1. InxAl1−xAs (x = 0.5)/InP heterojunction, pseudomorphic on In0.9375Ga0.0625P(110): HSE06+SOC conduction band offset E_c(second layer) − E_c(first layer) -0.226 eV, valence band offset E_v(first layer) − E_v(second layer) 0.172 eV, calculated energy gap of the first layer 1.46 eV, calculated energy gap of the second layer 1.40 eV
2. TlInB2O6 (R-3, rhombohedral), under biaxial strain of -3% in the (11-20) plane: PET-OMAD-S (machine-learned potential) cell volume per atom 10.6 Å3/atom
3. Cs2Ag2TiS4 (P4_2/mcm, tetragonal): r2SCAN+rVV10 shifted to the HSE06 gap long-wavelength index of refraction 2.22, high-frequency relative permittivity 4.95, n(589 nm) 2.36, static electronic birefringence 0.080, Δn at 589 nm 0.097, direct absorption edge (α = 1 μm⁻¹) 3.01 eV
4. Na2UTeO7 (Ama2): r²SCAN average vibrational frequency of the sodium atoms 161 cm^-1, average vibrational frequency of the uranium atoms 155 cm^-1, average vibrational frequency of the tellurium atoms 259 cm^-1, average vibrational frequency of the oxygen atoms 425 cm^-1